DFT results

[r²SCAN+rVV10] HfTl2Se3 (space group No. 11): enthalpy of formation = -1.03 eV per atom
[HSE06] α-nitrate of potash: calculated smallest direct band-gap energy E_g,dir = 5.00 eV